{"compound": "Be₂TeSe", "space_group": "I4̄2d", "method": "r2SCAN", "unit cell volume [Å³]": 316.6, "number of atoms in the cell": 16}
{"compound": "CoLaAs", "space_group": "I4₁md", "method": "SCAN+rVV10", "unit cell volume [Å³]": 251.5, "number of atoms in the cell": 12}
{"compound": "Cd₅SSe₃Te", "space_group": "R3m", "method": "PBEsol", "unit cell volume (hexagonal axes) [Å³]": 856.2, "number of atoms in the cell": 30}
{"compound": "La₄PTe₃", "space_group": "Cmmm", "method": "PBEsol", "unit cell volume (Z = 2) [Å³]": 498.5, "volume per atom [Å³]": 31.16}
{"compound": "Sn3Si5", "space_group": "P-43m", "method": "PBEsol", "unit cell volume [Å³]": 203.2, "number of atoms in the cell": 8, "volume per atom [Å³]": 25.40}
{"compound": "Au₃YP₂", "space_group": "Cmcm", "method": "r2SCAN+rVV10", "unit cell volume [Å³]": 495.8, "number of formula units Z": 4}
{"compound": "NbLuBa₂O₆", "space_group": "C2/m", "method": "r2SCAN", "unit cell volume (Z = 2) [Å³]": 294.8, "volume per atom [Å³]": 14.74}
{"compound": "Al₂TaTi", "space_group": "P2/m", "method": "PBE", "unit cell volume (Z = 1) [Å³]": 68.04}